DFT results

NbPd2 (space group I4/mmm) by HSEsol → conventional cell volume 92.27 Å³, number of formula units Z 2, volume per atom 15.38 Å³
NiAs-type PtSn (space group P63/mmc) by DFT-PBE → conventional cell volume (4 atoms) 84.24 Å³
Ba2In2O5 (barium indium oxide) (space group Ima2) by r²SCAN+rVV10 → conventional cell volume (36 atoms) 605.9 Å³, volume per atom 16.83 Å³
C11H13BrN2O2 (space group P21) by r²SCAN+rVV10 → conventional cell volume (58 atoms) 560.9 Å³